First-principles data

## VRh4Al5 (P4/mmm)
DFT-r2SCAN results
cohesive energy per atom: 5.41 eV/atom
total density of states (TDOS) at EF: 0.32 per eV per atom
γ_band: 7.7 mJ/(mol K²)
ρ_calc: 7.35 g/cm³

## In12Ga3Sn (Pmmm)
DFT-r2SCAN results
cohesive energy per atom: 2.47 eV/atom
total density of states (TDOS) at EF: 0.44 per eV per atom
γ_band: 16.5 mJ/(mol K²)
ρ_calc: 7.11 g/cm³
energy of formation including the spin-orbit interaction: 0.061 eV/atom

## Ta6Co7 μ phase
DFT-r2SCAN results
cohesive energy per atom: 6.34 eV/atom
total density of states (TDOS) at EF: 0.82 per eV per atom
γ_band: 25.2 mJ/(mol K²)
ρ_calc: 14.21 g/cm³
energy of formation including the spin-orbit interaction: -0.132 eV/atom

## ScNb2Mn9 (C2/m)
DFT-r2SCAN results
cohesive energy per atom: 3.83 eV/atom
total density of states (TDOS) at EF: 0.63 per eV per atom
γ_band: 17.8 mJ/(mol K²)
ρ_calc: 6.65 g/cm³

## CoIn5 (I4/mcm)
DFT-r2SCAN results
cohesive energy per atom: 2.74 eV/atom
total density of states (TDOS) at EF: 0.48 per eV per atom
γ_band: 6.78 mJ/(mol K²)
ρ_calc: 7.92 g/cm³

## V6GaAl2 (P-1)
DFT-r2SCAN results
cohesive energy per atom: 4.43 eV/atom
total density of states (TDOS) at EF: 0.79 per eV per atom
γ_band: 16.65 mJ/(mol K²)
ρ_calc: 5.71 g/cm³

## Mn2Ir (Cmcm)
DFT-r2SCAN results
cohesive energy per atom: 4.94 eV/atom
total density of states (TDOS) at EF: 0.45 per eV per atom
γ_band: 3.15 mJ/(mol K²)
ρ_calc: 12.1 g/cm³
energy of formation including the spin-orbit interaction: -0.404 eV/atom

## Mn3Am2Sb4S12 (C2/m)
DFT-r2SCAN results
cohesive energy per atom: 3.78 eV/atom
total density of states (TDOS) at EF: 0.43 per eV per atom
γ_band: 21.4 mJ/(mol K²)
ρ_calc: 5.46 g/cm³
energy of formation including the spin-orbit interaction: -0.928 eV/atom